1. tetragonal Mo2Ru (No. 139): DFT (PBEsol) unit cell volume 89.27 Å³, number of formula units Z 2
2. orthorhombic SnCd3Se4 (No. 65): DFT (PBEsol) cell volume V 371.9 Å³, number of formula units Z 2
3. hexagonal NdIr3B2 (No. 191): r2SCAN meta-GGA unit cell volume (6 atoms) 82.20 Å³
4. tetragonal Ta2NbVO10 (No. 115): DFT (PBEsol) unit cell volume 190.5 Å³, number of formula units Z 1